* intermetallic Ti2VPd [P4/mmm, no. 123]: r²SCAN field gradient Vzz (Ti) 0.69 ×10²¹ V/m², field gradient's asymmetry (Ti) 0.59, quadrupole coupling size (Ti) 4.15 MHz, highest NQR line (Ti) 0.856 MHz, field gradient Vzz (V) 4.58 ×10²¹ V/m², field gradient's asymmetry (V) 0.04
* intermetallic LaPdAuSn [P-3m1, no. 164]: r²SCAN field gradient Vzz (La) -1.95 ×10²¹ V/m², field gradient's asymmetry (La) 0.00, quadrupole coupling size (La) 9.70 MHz, highest NQR line (La) 2.08 MHz, field gradient Vzz (Pd) 5.16 ×10²¹ V/m², field gradient's asymmetry (Pd) 0.00
* Rb2BaP2O7 [R32]: r²SCAN field gradient Vzz (Rb) 0.87 ×10²¹ V/m², field gradient's asymmetry (Rb) 0.00, quadrupole coupling size (Rb) 2.80 MHz, highest NQR line (Rb) 1.40 MHz, field gradient Vzz (Ba) -12.0 ×10²¹ V/m², field gradient's asymmetry (Ba) 0.00
* Nd2Fe15Co2 [R-3m]: r²SCAN field gradient Vzz (Co) -0.83 ×10²¹ V/m², field gradient's asymmetry (Co) 0.00, quadrupole coupling size (Co) 8.47 MHz, highest NQR line (Co) 1.82 MHz